## YCoGe3 (space group Cmmm)
r²SCAN results
unit cell volume: 357.4 Å³
number of atoms in the cell: 20

## VO (vanadium monoxide) (space group P4/nmm)
r2SCAN+D3(BJ) results
conventional cell volume: 34.64 Å³
number of formula units Z: 2
volume per atom: 8.659 Å³

## CuGeP2 (space group I-42d)
GGA-PBE results
cell volume V: 308.7 Å³
number of atoms in the cell: 16

## Cd2PbSTe2 (space group P3m1)
PET-OMat-S (machine-learned potential) results
unit cell volume (6 atoms): 214.9 Å³

## 1T-tantalum diselenide
r2SCAN+rVV10 results
unit-cell volume (3 atoms): 66.64 Å³

## full-Heusler Co2MnSn
rMS-RPBEl results
unit cell volume (16 atoms): 211.3 Å³

## Sc3B4 (space group Immm)
r²SCAN results
conventional cell volume: 167.4 Å³
number of formula units Z: 2

## Pb3SI3Br (space group P21/m)
r2SCAN+rVV10 results
volume of the unit cell: 557.0 Å³
number of atoms in the cell: 16

## CaLaAgSe3 (space group P21/m)
r²SCAN results
cell volume V: 325.9 Å³
number of formula units Z: 2

## KHgRu2O8 (space group P-1)
r²SCAN results
cell volume (12 atoms): 187.2 Å³

## Sc3SnO (space group Pm-3m)
GGA-PBEsol results
cell volume: 84.77 Å³
number of atoms in the cell: 5

## KLaTl2I6 (space group R3)
r²SCAN results
volume of the unit cell (hexagonal axes): 1481 Å³
number of atoms in the cell: 30
volume per atom: 49.38 Å³

## chalcopyrite zinc germanium arsenide (space group I-42d)
WC results
unit cell volume (Z = 4): 364.7 Å³

## SrRu2O6 (space group P-31m)
DFT-LDA results
conventional cell volume (9 atoms): 116.4 Å³

## BiO2 (space group C2/c)
r²SCAN results
conventional cell volume (24 atoms): 342.7 Å³
volume per atom: 14.28 Å³

## LiSi2N3 (space group Cmc21)
PET-OMat-S (machine-learned potential) results
cell volume V (24 atoms): 237.4 Å³